Calculated properties

Within r2SCAN+U, MnZnMg14O16 (Pmmm) is found to have a shear elastic modulus of 124 GPa, an E of 298 GPa, a transverse contraction ratio of 0.20, a density of 3.93 g/cm^3, a hydrostatic bulk modulus of 168 GPa and a universal anisotropy of 0.18. Within DFT (r2SCAN), Hf2ScBa3O9 (P-3m1) is found to have a shear elastic modulus of 89.4 GPa, an E of 224 GPa, a transverse contraction ratio of 0.25, a density of 7.25 g/cm^3, a hydrostatic bulk modulus of 152 GPa and a universal anisotropy of 0.08. Ti4VP6O24 (R-3) was studied in r2SCAN+U, where its shear elastic modulus equals 61.8 GPa, its E equals 158 GPa, its transverse contraction ratio equals 0.28, its density equals 3.06 g/cm^3, its hydrostatic bulk modulus equals 112 GPa and its universal anisotropy equals 0.28. Mg6Rh2Pd (P-3m1) was studied in DFT (r2SCAN), where its shear elastic modulus equals 41.9 GPa, its E equals 108 GPa, its transverse contraction ratio equals 0.28, its density equals 5.05 g/cm^3, its hydrostatic bulk modulus equals 82.3 GPa and its universal anisotropy equals 0.90.